DFT results

When CuAgZn2 (space group Fm-3m, no. 225) is calculated with WC, the unit-cell volume (16 atoms) is 222.5 Å³.
We ran DFT-PBE on CsRbSnBr3I3 (space group C2, no. 5) and found that its unit cell volume (18 atoms) is 756.8 Å³.
We ran DFT-PBEsol on GeSiC2 (space group P63mc) and found that its unit cell volume is 89.58 Å³ and its number of formula units Z is 2.
We ran bond-order (force field) on ZnTe (space group P6422) (remark: doubtful: it relaxed to a cell whose proportions differ from the given one's by over 8%) and found that its cell volume V is 147.8 Å³, its number of formula units Z is 3 and its volume per atom is 24.64 Å³.
We ran r2SCAN+rVV10 on ThIr3Si2 (space group P6/mmm) and found that its unit cell volume is 99.00 Å³ and its number of atoms in the cell is 6.
We ran DFT-PBE on TaTiN2 (space group P-6m2, no. 187) and found that its volume of the conventional unit cell (Z = 1) is 41.62 Å³.
We ran DFT-r2SCAN on ScMo(BO3)2 (space group C2/c) and found that its volume of the conventional unit cell is 802.4 Å³ and its number of atoms in the cell is 80.
When WSI (space group F-43m, no. 216) is calculated with DFT-r2SCAN, the unit cell volume is 1138 Å³ and the number of atoms in the cell is 48.
We ran DFT-PBEsol on In5P2Sb3 (space group Imm2, no. 44) and found that its unit cell volume is 612.4 Å³ and its number of formula units Z is 2.
When Sr5Bi2OTe (space group P4/mmm, no. 123) is calculated with DFT-HSE06, the unit cell volume is 300.7 Å³ and the number of formula units Z is 1.
We ran DFT-r2SCAN on CsMg2Si2 (space group I4/mmm, no. 139) and found that its unit cell volume is 255.2 Å³, its number of formula units Z is 2 and its volume per atom is 25.52 Å³.
We ran r2SCAN+rVV10 on Ta2CN (space group Amm2, no. 38) and found that its cell volume V (24 atoms) is 280.5 Å³.
We ran DFT-PBEsol on AlScZr2 (space group Pmm2, no. 25) and found that its volume of the unit cell is 82.27 Å³ and its number of atoms in the cell is 4.
We ran r2SCAN+rVV10 on NaNi2In2 (space group P-1, no. 2) and found that its unit cell volume is 97.30 Å³, its number of atoms in the cell is 5 and its volume per atom is 19.46 Å³.
When Sc2SnTe (space group I-42d) is calculated with DFT-PBEsol, the volume of the conventional unit cell (Z = 4) is 551.9 Å³ and the volume per atom is 34.50 Å³.
When Mg2InSbTe2 (space group R3m, no. 160) is calculated with r2SCAN+rVV10, the cell volume V (hexagonal axes, 18 atoms) is 577.8 Å³ and the volume per atom is 32.10 Å³.